First-principles data

Within r2SCAN+U, orthorhombic Mn4Tb2Ba2O11 in Ibam is found to have a nearest-neighbour bond length d(Mn–O) of 1.89 angstrom, a nearest-neighbour bond length d(Tb–O) of 2.32 angstrom and a nearest-neighbour bond length d(Ba–O) of 2.77 angstrom.

Within r2SCAN shifted to the HSE06 gap, monoclinic KNdN4H8 in C2/c is found to have a refractive index at 589 nm for light polarized at 49° to a of 1.66, a refractive index at 589 nm at 18° to the c axis of 1.70 and a b-axis refractive index at 589 nm of 1.71.

Within r2SCAN+rVV10, C20H36N4O10 in P-1 is found to have a compression modulus of 20 GPa.

orthorhombic Cr3Mo2W in Cmmm was studied in r2SCAN, where its reflectivity for light of wavelength 450 nm equals 58 %, its reflectivity for light of wavelength 550 nm equals 61 %, its reflectivity for light of wavelength 633 nm equals 60 % and its reflectivity for light of wavelength 650 nm equals 60 %.

Within r2SCAN, BaAg3Sn in Imma is found to have a Fermi-level DOS projected onto Ba 5d orbitals (per eV per Ba atom) of 0.61, a Fermi-level DOS projected onto Ag 4d orbitals (per eV per Ag atom) of 0.039, a Fermi-level DOS projected onto Sn 5s orbitals (per eV per Sn atom) of 0.065 and a Fermi-level DOS projected onto Sn 5p orbitals (per eV per Sn atom) of 0.41.

Within r2SCAN, HoPtGa in Pnma is found to have an ε″ (interband, 3 eV) of 11 and an ε″ (interband, 5 eV) of 7.6.

Free carriers (electrons) in monoclinic Na2TeO3 in P2_1/c was studied in r2SCAN + SOC, where its thermopower at 900 K for a doping level of 1e+18 cm⁻³ equals -722 μV K⁻¹, its thermopower at 900 K for a doping level of 1e+19 cm⁻³ equals -524 μV K⁻¹, its thermopower at 900 K for a doping level of 1e+20 cm⁻³ equals -327 μV K⁻¹ and its thermopower at 900 K for a doping level of 1e+21 cm⁻³ equals -143 μV K⁻¹.

Within r2SCAN, tetragonal Al4Pt3RhLa2 in P-4m2 is found to have an unscreened Drude ħω_p of 3.86 eV, a lowest of the three principal unscreened plasma energies of 2.84 eV, a lowest plasmon energy of 14.06 eV, a plasmonic quality factor −ε1/ε2 at 633 nm of 0.34, a percentage of solar radiation absorbed by an opaque slab of 40 % and a visible light transmission (VLT) through a 10 nm film of 31 %.